DFT results

When Mn2FeCo intermetallic [P4mm, no. 99] is calculated with r²SCAN, the volume is 12 Å³/atom.